{"compound": "junction between KNbO3 and K0.5Ag0.5TaO3, pseudomorphic on KNbO3(001)", "method": "a dielectric-dependent hybrid + spin-orbit coupling", "remark": "this method failed a lab check: barrier for electrons", "conduction band offset of K0.5Ag0.5TaO3 with respect to KNbO3 [eV]": 0.750}
{"compound": "monoclinic SrSi7N10", "space_group": "Pc, monoclinic", "system": "S(N) center, site 2a at 0.2 0.16 0.33", "method": "r2SCAN with HSE06 band edges", "zero-phonon line energy E_ZPL for capture of a hole by the defect with charge -1 [eV]": 3.32, "lattice reorganization energy λ (h⁺ capture, initial q = -1) [eV]": 1.40, "mean phonon energy ħω for hole capture at q = -1 [meV]": 66, "classical hole capture barrier from the configuration coordinate diagram (initial charge -1) [eV]": 0.66, "vertical emission energy for radiative hole capture by the -1 state [eV]": 1.92, "full width at half maximum of the emission band at 300 K for hole capture at charge -1 [eV]": 0.77}